{"compound": "Ca2LaInSe4", "space_group": "P2/m", "method": "r²SCAN+rVV10", "elastic constant C11 [GPa]": 82.8, "elastic constant C12 [GPa]": 24.5, "elastic constant C13 [GPa]": 41.0, "elastic constant C22 [GPa]": 80.9, "elastic constant C23 [GPa]": 34.2, "elastic constant C33 [GPa]": 72.9}
{"compound": "CaH4C4O6", "space_group": "C2221", "method": "r2SCAN", "G [GPa]": 23.5, "modulus of elasticity in tension [GPa]": 61.7, "transverse contraction ratio": 0.31, "ρ_calc [g/cm^3]": 2.29, "bulk modulus (K) [GPa]": 52.3, "universal elastic anisotropy index": 1.8}
{"compound": "amorphous Ge23Te35Se42", "method": "r²SCAN+rVV10", "remark": "a learned potential made the glass", "density d [g/cm^3]": 4.78}
{"compound": "RhPtAl2", "space_group": "P4/mmm", "method": "PBEsol", "remark": "without LO-TO splitting", "top zone-centre optical mode [cm-1]": 330}
{"compound": "BaPdRhO6", "space_group": "P312", "method": "r2SCAN", "G [GPa]": 34.8, "modulus of elasticity in tension [GPa]": 93.1, "transverse contraction ratio": 0.34, "ρ_calc [g/cm^3]": 5.44, "bulk modulus (K) [GPa]": 91.7, "universal elastic anisotropy index": 0.80}
{"compound": "Sr2Al3", "space_group": "Fdd2", "method": "r2SCAN", "width of the hyperbolic region [eV]": 0.00, "average interband contribution to Im(ε) in the 800–2500 nm range": 37}
{"compound": "calcite CaCO3", "system": "(10-11) facet, terminated by half a layer of CaO2 over CO, from the bulk band edges", "method": "HSE06", "conduction band minimum below the vacuum level [eV]": 0.20}
{"compound": "C14H20CaO2", "space_group": "Fdd2", "method": "r²SCAN+rVV10", "average atomic basin volume of calcium from Bader analysis [Å³]": 12.9, "average atomic basin volume of hydrogen from Bader analysis [Å³]": 6.7, "average atomic basin volume of carbon from Bader analysis [Å³]": 10.8, "average atomic basin volume of oxygen from Bader analysis [Å³]": 13.0}
{"compound": "ZrMnRuRh", "space_group": "F-43m", "method": "r2SCAN", "Zr 4d PDOS at EF (states/eV/Zr atom)": 0.52, "Mn 3d PDOS at EF (states/eV/Mn atom)": 0.37, "Ru 4d PDOS at EF (states/eV/Ru atom)": 0.90, "Rh 4d PDOS at EF (states/eV/Rh atom)": 0.50}
{"compound": "Na2CmF6", "space_group": "P-3", "method": "HSE06", "theoretical minimum direct band gap [eV]": 2.17, "theoretical band-gap energy (incl. SOC) [eV]": 2.03}
{"compound": "LiMg2RuH7", "space_group": "P63/mmc", "method": "r²SCAN with HSE06 band edges", "remark": "only lower bounds", "n-type doping limit (E_CBM − EF) [eV]": 0.83}
{"compound": "SrZnGa2Sn", "space_group": "Imm2", "method": "r2SCAN", "dimensionless electron–phonon coupling λel-ph": 0.451, "electron mean free path at 300 K [nm]": 8.390}
{"compound": "Cs2ThW3O12", "space_group": "R-3m", "method": "r2SCAN", "5d-projected electron count per W site in the occupied bands": 3.0, "band center ε_5d − E_VBM of occupied W states [eV]": -4.47, "2p-projected electron count per O site in the occupied bands": 4.8, "band center ε_2p − E_VBM of occupied O states [eV]": -2.49}
{"compound": "Zr3C2Sn", "space_group": "P63/mmc", "system": "Sc substituting for Zr (3-fold site), 1 in 18", "method": "HSE06", "remark": "doubtful", "substitution energy [eV]": 0.11}
{"compound": "LaNi2P2", "space_group": "I4/mmm", "method": "r2SCAN", "unscreened Drude plasma energy [eV]": 4.44, "minimum unscreened plasma energy over polarizations [eV]": 4.31, "lowest plasmon frequency [eV]": 16.41, "solar absorptance of an opaque sample [%]": 43, "fraction of daylight transmitted by a 10-nm-thick film [%]": 40, "width of the hyperbolic region [eV]": 0.00}
{"compound": "BaAu2Zn6", "space_group": "P4/mmm", "method": "r2SCAN", "electric field gradient Vzz at Ba [×10²¹ V/m²]": 4.36, "η of the EFG at Ba": 0.00, "magnitude of CQ(Ba) [MHz]": 24.9, "highest Ba NQR frequency [MHz]": 12.4}
{"compound": "TlAg3S2", "space_group": "Pbcn", "method": "r2SCAN", "electron density-of-states effective mass [m₀]": 0.34, "effective density of states in the conduction band at 300 K [cm^-3]": 5e+18, "energy separation between the two lowest conduction bands [eV]": 0.46, "effective mass of a hole (m*h) [m₀]": 0.88, "hole density-of-states effective mass [m₀]": 1.6, "Nv at 300 K [cm^-3]": 5.2e+19}
{"compound": "CuCo2F6", "space_group": "P42/mnm", "method": "r²SCAN+U", "CBM effective mass [m₀]": 4.30}
{"compound": "CrV2S4", "space_group": "C2/m", "method": "r2SCAN", "G [GPa]": 62, "modulus of elasticity in tension [GPa]": 149}
{"compound": "WSe2", "space_group": "P-6m2", "method": "r²SCAN and r²SCAN+rVV10", "max. EO coefficient rij [pm/V]": 0.46, "max. electro-optic FOM (n³r) [pm/V]": 22.1, "largest n³r divided by the dielectric constant along the field [pm/V]": 1.77}
{"compound": "C8H20N22O6", "space_group": "P-1", "method": "r²SCAN+rVV10", "nearest-neighbour bond length d(H–O) [angstrom]": 0.98, "nearest-neighbour bond length d(H–N) [angstrom]": 1.02, "nearest-neighbour bond length d(C–H) [angstrom]": 1.09, "nearest-neighbour bond length d(O–N) [angstrom]": 1.25, "first-neighbor distance r(N–N) [angstrom]": 1.29, "nearest-neighbour bond length d(C–N) [angstrom]": 1.30}
{"compound": "Sr4RhNbO8", "space_group": "Cmmm", "method": "r²SCAN + spin-orbit coupling", "number density of carriers of each sign without doping at 900 K [cm^-3]": 6.4e+15}
{"compound": "Sr2HfSe4", "space_group": "Pbam", "system": "temperature: 900, bands: hse06, carriers: electrons, doping: 19", "method": "strained cells' levels (r²SCAN, without spin-orbit coupling)", "conduction-band deformation potential [eV]": 2.1}
{"compound": "MnFeCo2", "space_group": "Imm2", "method": "r2SCAN", "ħω_p [eV]": 5.58, "RMS Fermi velocity [×10⁵ m/s]": 5.99, "ρ0 × λ [×10⁻¹⁶ Ω m²]": 11.4, "minimum unscreened plasma frequency [eV]": 4.93, "largest principal plasma frequency [eV]": 6.02, "best-axis ρλ [×10⁻¹⁶ Ω m²]": 9.26}